Calculated properties

compound, space group, lab value, method, isochoric heat capacity (50 K) [J/(mol K)], isochoric heat capacity (100 K) [J/(mol K)], isochoric heat capacity (200 K) [J/(mol K)], isochoric heat capacity (298 K) [J/(mol K)], isochoric heat capacity (600 K) [J/(mol K)], isochoric heat capacity (1000 K) [J/(mol K)]
orthorhombic La2ZrO5, "Pnma, no. 62", -, r2SCAN meta-GGA, 32.8, 78.4, 138.4, 164.8, 189.6, 196.0
bcc W, -, "heat capacity = 23.9 J/(mol K) (bcc, 293 K)", r2SCAN meta-GGA, 5.8, 16.0, 22.2, 23.6, 24.6, 24.8